Ge3SSeTe in I4mm by PET-OMat-S (machine-learned potential) -> unit cell volume (Z = 2) 290.6 Å³
antifluorite Li2Se by PBE -> unit cell volume 216.6 Å³, number of formula units Z 4
In2BP3O12 in P63/m by HSE06 -> unit cell volume (Z = 2) 461.5 Å³
BaAu2SnSe2S2 in C2 by r²SCAN -> unit cell volume (Z = 2) 454.7 Å³
CaF2 in Fm-3m by r2SCAN+rVV10 -> unit cell volume 159.0 Å³, number of atoms in the cell 12
ZrNbN2 in Pmma by PET-OMat-S (machine-learned potential) -> unit cell volume (Z = 2) 92.07 Å³, volume per atom 11.51 Å³
LiSc2PSe2 in P-3m1 by r2SCAN+rVV10 -> unit cell volume (6 atoms) 118.3 Å³, volume per atom 19.72 Å³
BiNiO3 in R3c by vdW-DF3-opt2 -> unit cell volume (hexagonal axes, Z = 6) 339.5 Å³
BaHgO2 in R-3m by r²SCAN -> unit cell volume (hexagonal axes, Z = 3) 287.0 Å³
ScHf3O2S2 in P3m1 by optB86b-vdW -> unit cell volume 112.3 Å³, number of formula units Z 1
PaRhGe in Pnma by r²SCAN -> unit cell volume 228.1 Å³, number of formula units Z 4
TlAsP2S6 in P21 by r²SCAN -> unit cell volume 508.8 Å³, number of formula units Z 2
SrAg2GaSn in Imm2 by LDA -> unit cell volume (Z = 2) 220.1 Å³, volume per atom 22.01 Å³
MgIn2GeO6 in R3 by r²SCAN -> unit cell volume (hexagonal axes, Z = 3) 330.0 Å³
CdSiAsP in Cc by r2SCAN+D4 -> unit cell volume 356.5 Å³, number of formula units Z 4
HfTi2SiC2 in P63/mmc by r²SCAN -> unit cell volume 154.9 Å³, number of formula units Z 2, volume per atom 12.91 Å³
GeSi5 in P3m1 by GFN1-xTB (tight binding) -> unit cell volume (6 atoms) 134.0 Å³, volume per atom 22.33 Å³
AuPdSn2 in P-31m by PBE -> unit cell volume 270.3 Å³, number of atoms in the cell 12, volume per atom 22.52 Å³
GeC in P63/mmc by GFN1-xTB (tight binding) (remark: doubtful: it relaxed to a cell whose proportions differ from the given one's by over 8%) -> unit cell volume (4 atoms) 76.79 Å³
high-pressure cubic PdF2 by PET-OMAD-S (machine-learned potential) -> unit cell volume 146.0 Å³, number of atoms in the cell 12
C14 ScMn2 in P63/mmc by r²SCAN -> unit cell volume 207.6 Å³, number of formula units Z 4, volume per atom 17.30 Å³
Cs2AuAlI6 in P4/mmm by r²SCAN -> unit cell volume 397.7 Å³, number of formula units Z 1
ScHfCu2 in P4/mmm by PBEsol -> unit cell volume 65.92 Å³, number of formula units Z 1
Ta2MoSi6 in C222 by PET-OMat-S (machine-learned potential) -> unit cell volume 257.4 Å³, number of atoms in the cell 18